Simulation summary

hybrid DFT (HSE06) gives BaCuAlSi2 (#119) an average DOS within approximately ±0.2 eV of the Fermi level of 0.166 states/eV per atom. a thermal average over PBEsol's bands (fitted to HSE06's) predicts that CsErSe2 (#166) has a valence-band conductivity effective mass based on HSE06 bands of 0.707 m0. r2SCAN+rVV10 predicts that Cs2KCa2Cl7 (#139) has a main component V_zz of the EFG tensor at Cs of -2.89 ×10²¹ V/m², an asymmetry parameter of the electric field gradient at Cs of 0.00, a magnitude of the Cs quadrupole coupling constant of 0.239 MHz, a maximum cesium nuclear quadrupole resonance (NQR) frequency of 0.051 MHz, a main component V_zz of the EFG tensor at K of 0.181 ×10²¹ V/m² and an asymmetry parameter of the electric field gradient at K of 0.00. DFT (r2SCAN) predicts that YTaB4 (P6/mmm) has a G of 226 GPa, a Young modulus of 512 GPa, a Poisson ratio (ν) of 0.13, a mass density of 8.39 g/cm³, a bulk modulus of elasticity of 232 GPa and a universal anisotropy factor A_U of 0.17. DFT (r2SCAN) predicts that the (0001) surface of 3R-AgNiO2 (R-3m) (ending in half a plane of Ag over O) has a surface energy of 1.57 J m⁻². DFT (r2SCAN) predicts that Zr3Ni3As4 (#220) has a conduction-band density-of-states effective mass of 1.1 m0, a N_c at 300 K of 2.7e+19 cm⁻³, an energy of the next conduction band above the lowest one of 0.00 eV, a hole eff. mass of 2.1 m0, a hole DOS mass m_dh of 9.6 m0 and an effective density of states in the valence band at 300 K of 7.4e+20 cm⁻³. DFT (r2SCAN) predicts that RhSbTe (#198) (temperature: 600 K) has a phonon frequency below which 50% of the heat is carried of 65 cm-1 and a phonon frequency below which 90% of the heat is carried of 141 cm-1. HISS predicts that CeSnO4 (#123) has a calculated band gap of 2.88 eV. DFT (r2SCAN) gives AcAu3Si (#107) an interband contribution to ε_2 at 0.5 eV of 23, an interband contribution to ε_2 at 0.75 eV of 26, an interband contribution to ε_2 at 1 eV of 31, an interband contribution to ε_2 at 1.25 eV of 31, an interband contribution to ε_2 at 1.5 eV of 47 and an interband contribution to ε_2 at 2 eV of 14. r2SCAN+U+rVV10 shifted to the HSE06 gap gives WOCl3 (#136) a calculated absorption onset energy minus bandgap of 0.67 eV, a threshold energy for direct absorption of 10 per micrometer of 2.82 eV, a direct-transition absorption coefficient α(589 nm) of 0.56 per μm and a photovoltaic efficiency limit of a 0.5 μm film from direct optical transitions of 9.7 %. hybrid DFT (HSE06) gives wurtzite MgSe (#186) a calculated band gap of 3.64 eV. In the lab, MgSe (zinc blende, F-43m) shows a band gap of 4.05 eV (300 K). DFT (r2SCAN) gives NdRh3Si2 (#191) a G of 106 GPa, a Young modulus of 267 GPa, a Poisson ratio (ν) of 0.26, a mass density of 8.65 g/cm³, a bulk modulus of elasticity of 184 GPa and a universal anisotropy factor A_U of 0.07. DFT (r2SCAN) predicts that amorphous Si59Zn26B15 oxide (remark: a learned potential made the glass) has a static k value of 5.181. r2SCAN+rVV10 predicts that the η′-Cu6Sn5(100)/cubic SrZrO3(110) interface has a shortest interfacial contact distance of 1.88 Å and an interfacial dipole energy of 1.06 eV. DFT (r2SCAN) predicts that Sc4NiC2Bi (#187) has an electronic density of states at the Fermi level N(E_F) of 0.35 per eV per atom. DFT (r2SCAN) gives hexagonal FeGe (#191) (-1.5% (10-10) biaxial strain) a lowest zone-center optical phonon frequency (negative if imaginary) of 112.7 cm-1. r2SCAN+D3(BJ) gives γ-InSe a cell volume per atom of 29.6 Å^3/atom. DFT (r2SCAN) gives Y4Sc (#139) a ΔH_f of 0.07 eV atom⁻¹. DFT (r2SCAN) predicts that CdZn2Se2Te (#156) has a hole eff. mass (directional harmonic avg.) of 0.294 m0. DFT (r2SCAN) predicts that a random substitutional alloy of Lu0.25Gd0.75TaO4 (#13) has an average sphere-integrated spin moment magnitude per Gd atom of 6.87 μB. r2SCAN+rVV10 with HSE06 band edges gives the trigonal HfSe2(0001)/rhombohedral YOF(0001) heterointerface, lattice match 2 a band offset VBM(film) − VBM(substrate) of 1.58 eV and a band offset CBM(film) − CBM(substrate) of -4.08 eV. hybrid DFT (HSE06) gives AlGaN2 (#31) a calculated E_g^dir of 4.268 eV. r2SCAN+rVV10 gives C4H5N2O3P (P21/c) a calculated smallest valence-to-conduction band separation at the same k-point of 2.96 eV. DFT (r2SCAN) gives CaYPdPt (#38) a real part of the dielectric function at 633 nm of -1.3 and an absorptive part ε_2 of the complex permittivity for 633 nm light of 14. r2SCAN with HSE06 band edges predicts that Zr on La's site in La2W2O9 (P-1) (site 2i at 0.34 0.85 0.74) (remark: further charges may be stable) has a PL band width W(300 K) for hole capture by the 0 state of 0.66 eV. DFT (r2SCAN) gives Rb2HgF6 (#225) an effective mass of electrons of 3.60 m0. hybrid DFT (HSE06) gives TaWO6 (#225) a calculated single-spin-channel band gap of 3.38 eV. DFT-PBEsol gives MgLa2SiO6 (#87) a hole eff. mass (directional harmonic avg.) of 1.429 m0. SevenNet-0 (machine-learned potential) gives Sc2Te3 (#11) (remark: without LO-TO splitting) a highest-frequency Γ mode without LO–TO splitting of 206 cm-1. DFT (r2SCAN) gives K3PaV2O8 (#12) an E_above_hull of 76 meV atom⁻¹, a cohesive energy (E_coh) of 5.67 eV atom⁻¹, a mass density of 4.13 g/cm³ and a formation energy E_f calculated with spin–orbit coupling (SOC) of -2.755 eV atom⁻¹. r2SCAN+rVV10 gives C12H32Se2Si4 (#2) a silicon 3p occupation number per atom of 2.2, a carbon 2p occupation number per atom of 3.6, a normalized first moment of the occupied C 2p projected density of states about the VBM of -4.90 eV, a hydrogen 1s occupation number per atom of 0.6, a normalized first moment of the occupied H 1s projected density of states about the VBM of -5.37 eV and a selenium 4p occupation number per atom of 4.1. HSE06 + spin-orbit coupling gives holes in SiO2 (R-3) (remark: The holes are so heavy that they may hop rather than move in bands, which the calculation assumes) an absolute Seebeck coefficient S(T = 300 K) at doping level N = 1e+18 cm⁻³ of 755 μV/K, an absolute Seebeck coefficient S(T = 300 K) at doping level N = 1e+19 cm⁻³ of 556 μV/K, an absolute Seebeck coefficient S(T = 300 K) at doping level N = 1e+20 cm⁻³ of 358 μV/K and an absolute Seebeck coefficient S(T = 300 K) at doping level N = 1e+21 cm⁻³ of 158 μV/K.